First-principles data

When Al2O3 (R-3c) is measured, the linear thermal expansion coefficient is 8.3 10⁻⁶/K (sapphire, single crystal). At the fully quasi-harmonic phonons in HSE06 (with r2SCAN's k-mesh correction) level, alpha-alumina [R-3c, No. 167] shows an αV/3 (300 K, full QHA, HSE06) of 5.7 ×10⁻⁶ K⁻¹.